- monoclinic V₄Cu₂CaBa₄F₂₈ [C2]: r²SCAN+U volume 14.1 Å³ per atom
- monoclinic scandium carbodiimide (Sc₂(CN₂)₃) [C2/m]: r²SCAN elastic constant (C44) 32.3 GPa, elastic constant (C55) 44.0 GPa, elastic constant (C66) 71.4 GPa, elastic constant (C15) 20.5 GPa, elastic constant (C25) 8.6 GPa, elastic constant (C35) 1.7 GPa
- orthorhombic dibarium silicide (Ba₂Si) [Pnma], at T = 300 K: r²SCAN frequency below which heat is carried in 100 nm grains (50%) 38 cm-1, frequency below which heat is carried in 100 nm grains (90%) 92 cm-1
- CsBaPTe4 [P21/m]: r²SCAN+rVV10 volume 39.8 Å³ per atom
- L12-ordered PtFe₃: r²SCAN with spin–orbit coupling orbital moments (spins along a, Fe) 0.078 μB, orbital moments (spins along a, Pt) 0.094 μB
- monoclinic Ta₂Mo intermetallic [C2/m], tungsten-on-molybdenum substitution (WMo), substituted fraction x = 1/12: HSE06 substitution energy 0.24 eV
- Fm-3m BaF2(110) on Cmcm La3TaO7(001): r²SCAN+rVV10 shortest distance across 2.04 Å
- Cs4Mn3Cl10 [I4/mmm]: r²SCAN+U+rVV10 bulk modulus 30 GPa
- cubic Cd₃BeS₄ (cadmium beryllium sulfide) [P4̄3m]: r²SCAN bulk over shear modulus 2.81, longitudinal sound speed 4.74 km/s, transverse sound speed 2.33 km/s, mean sound speed 2.62 km/s, Debye temperature 278 K, minimum lattice thermal conductivity 0.66 W/(m K)
- bilayer with ZnPS₃ on top of phosphorene: r²SCAN+rVV10 with HSE06 band edges (remark: this method failed a lab check: barrier for holes) hole barrier from the lower sheet into the upper 1.38 eV
- Ru4GeSi3 [P4/mmm], (110) surface, 6.2 Å film: HSE06 density of states within about 0.2 eV of the Fermi level 0.373 states/eV per atom
- NbCo2B2 [I4/mmm]: PET-OMat-S (machine-learned potential) bulk modulus 270 GPa
- orthorhombic Lu₂ZrO₅ (lutetium zirconium oxide) [Cmcm]: r²SCAN gap slope with pressure 5.0 meV/GPa, calculated gap slope with log volume -0.80 eV, calculated least direct gap slope with log volume -1.00 eV, hydrostatic bulk modulus 159 GPa
- BaMg5In2 [Immm]: r²SCAN electrons per atom (filled shells, Ba 5p) 6.0, band centre from the Fermi level (filled shells, Ba 5p) -13.96 eV, electrons per atom (filled shells, In 5s) 1.7, band centre from the Fermi level (filled shells, In 5s) -5.60 eV, electrons per atom (filled shells, In 5p) 3.8, band centre from the Fermi level (filled shells, In 5p) -1.80 eV
- monoclinic NiCaAs₂O₇ [P2₁/c], (001) surface: r²SCAN+U surface energy 0.86 J/m²
- hexagonal Ca₂Mg₂CuP₃ (calcium magnesium copper phosphide) [P6₃/mmc]: r²SCAN mean phonon frequency (Ca) 173 cm-1, mean phonon frequency (Mg) 266 cm-1, mean phonon frequency (Cu) 130 cm-1, mean phonon frequency (P) 249 cm-1
- Ag2HgSnSe2S2 [Pc], (010) surface: r²SCAN+rVV10 surface energy 0.28 J/m²
- orthorhombic Ta₃WIr₄ intermetallic [Pmmm]: r²SCAN wavelength (dip in reflectance) 720 nm, reflectance (dip in reflectance) 43 %
- Sn2MgO3 [Pmn21], -1% biaxial strain in the (001) plane: BLYP hole mass (harmonic mean over directions) 0.555 m_e
- orthorhombic Pb₃TiO₆ (lead titanium oxide) [Cmc2₁]: HSE06 calculated band gap 1.97 eV
- Fe7Co2 [P-3m1]: r²SCAN volume 11.5 Å³ per atom
- monoclinic MnVF₅ (manganese vanadium fluoride) [C2/c]: r²SCAN+U shifted to the HSE06 gap refractive index at long wavelengths 1.52, electronic permittivity 2.32, refractive index at 589 nm 1.54, birefringence at long wavelengths 0.098, birefringence at 589 nm 0.109, Abbe number 49
- cubic YAu₅ intermetallic [F4̄3m]: r²SCAN volume 19.5 Å³ per atom
- CdZn2Te3 [Imm2], (100) surface: r²SCAN+rVV10 surface energy 0.41 J/m²